Calculated properties

In the lab, unstrained Nb2AlC (MAX phase, P63/mmc) shows a Sommerfeld coefficient of 6 mJ/(mol K²) (low-temperature heat capacity).
Task: estimate the PBEsol+DMFT result for Nb2AlC MAX phase [P63/mmc] (+3.6% shear strain between [1-100] and [11-20]).
Answer: electronic heat capacity coefficient 4.532 mJ/(mol K²)

Q: What does DFT (r2SCAN) give for CaAuGe [Pnma]?
A: The E_above_hull is 0.0 meV/atom, the cohesive energy E_c is 3.92 eV atom⁻¹, the DOS at the Fermi level is 0.24 per eV per atom, the γ_band is 1.74 mJ/(mol K²), the volumetric mass density is 8.16 g/cc and the ΔE_f with SOC is -0.803 eV atom⁻¹.

Task: estimate the DFT (r2SCAN) result for La2MgZn16 [R3m].
Answer: E_above_hull 0.0 meV/atom, cohesive energy E_c 2.04 eV atom⁻¹, DOS at the Fermi level 0.22 per eV per atom, γ_band 9.7 mJ/(mol K²) and volumetric mass density 7.11 g/cc

Task: estimate the DFT (r2SCAN) result for Sr5In2Ga [Pbam].
Answer: E_above_hull 66 meV/atom, cohesive energy E_c 2.46 eV atom⁻¹, DOS at the Fermi level 0.52 per eV per atom, γ_band 9.84 mJ/(mol K²) and volumetric mass density 4.17 g/cc

Q: What does PBEsol+DMFT give for NbMo3Se6Te2 [P3m1]?
A: The electronic heat capacity coefficient is 14.17 mJ/(mol K²).

Q: What does DFT (r2SCAN) give for cubic distrontium silicide (Sr2Si) [Fm-3m]?
A: The lowest Γ-point phonon frequency excluding acoustic modes (imaginary reported as negative) is 121.1 cm⁻¹, the coefficient of linear expansion at 300 K averaged over the three principal axes is 14.02 10⁻⁶/K, the thermodynamic Grüneisen parameter γ_th at 300 K is 1.213, the heat capacity at 300 K under constant pressure is 73.20 J/(mol K) and the S(298.15 K) is 119.94 J/(mol K).

Task: estimate the PBEsol+DMFT result for Hf2TiS2Se4 [P3m1] (-4.5% (0001) biaxial strain).
Answer: electronic heat capacity coefficient 3.546 mJ/(mol K²)

Task: estimate the r²SCAN+U result for perovskite rubidium cobalt fluoride (RbCoF3).
Answer: vib. entropy (50 K) 10.5 J/(mol K), vib. entropy (100 K) 41.0 J/(mol K), vib. entropy (200 K) 99.0 J/(mol K), vib. entropy (298 K) 141.5 J/(mol K), vib. entropy (600 K) 224.0 J/(mol K) and vib. entropy (1000 K) 286.5 J/(mol K)

Q: What does r²SCAN, quasi-harmonic to first order, at constant pressure, with the electrons' part, if any give for Y3Ni4Ga4 [I-43m]?
A: The r2SCAN isobaric heat capacity at 300 K is 267 J/(mol K).

Q: What does PBEsol+DMFT give for ScCu3O6 [Cmmm] (-1.5% uniaxial strain parallel to [010])?
A: The electronic heat capacity coefficient is 26.62 mJ/(mol K²).

Task: estimate the PET-OMat, by thermodynamic integration result for Sc3Ge [Pnma].
Answer: melting temperature T_m calculated with a foundation potential 1090 K, ΔH_fus (uMLIP) 28.4 kJ/mol and ΔV_fus/V from a universal MLIP -0.8 %

As measured, BaTiO3 (P4mm) at ambient pressure has a linear thermal expansion coefficient of 10 10⁻⁶/K (ceramic, 273 to 1273 K), a linear thermal expansion coefficient of 6.2 10⁻⁶/K (single crystal, along c, 277 to 293 K) and a heat capacity of 100 J/(mol K). As measured, BaTiO3 (tetragonal perovskite, P4mm) at ambient pressure has a Grüneisen parameter of 1 (293 K). As measured, BaTiO3 (tetragonal, P4mm) at ambient pressure has a linear thermal expansion coefficient of 15.7 10⁻⁶/K (single crystal, in the basal plane, 293 K).
Q: What does DFT (PBEsol) give for rhombohedral BaTiO3 [R3m] (at 16 GPa)?
A: The lowest Γ-point phonon frequency excluding acoustic modes (imaginary reported as negative) is 134.7 cm⁻¹, the coefficient of linear expansion at 300 K averaged over the three principal axes is 7.174 10⁻⁶/K, the in-plane (⊥ c) coefficient of linear thermal expansion at 300 K is 7.170 10⁻⁶/K, the linear thermal expansion coefficient parallel to the c axis at 300 K is 7.181 10⁻⁶/K, the thermodynamic Grüneisen parameter γ_th at 300 K is 1.910 and the heat capacity at 300 K under constant pressure is 99.20 J/(mol K).